Simulation summary

PBEsol predicts that Mo2Cr (P-3m1) has a conventional cell volume of 43.19 Å³ and a number of formula units Z of 1. r²SCAN+rVV10 gives ErYCl3 (C2/m) a cell volume V of 500.4 Å³, a number of formula units Z of 4 and a volume per atom of 25.02 Å³. GFN1-xTB (tight binding) predicts that WSi7C8 (P3m1) has a unit-cell volume of 185.3 Å³ and a number of atoms in the cell of 16. PBEsol gives NaBaCeBiO6 (F-43m) a unit cell volume of 630.2 Å³ and a number of atoms in the cell of 40. PBEsol gives wurtzite BP a conventional cell volume of 46.18 Å³, a number of formula units Z of 2 and a volume per atom of 11.55 Å³. r²SCAN gives Ca3CuAl3Sn2 (P-62m) a volume of the unit cell of 204.0 Å³, a number of atoms in the cell of 9 and a volume per atom of 22.67 Å³. r²SCAN predicts that BaAg2GeS4 (I222) has a unit-cell volume (16 atoms) of 382.4 Å³ and a volume per atom of 23.90 Å³. r²SCAN predicts that B3 MgSe has a unit cell volume of 209.4 Å³, a number of formula units Z of 4 and a volume per atom of 26.18 Å³.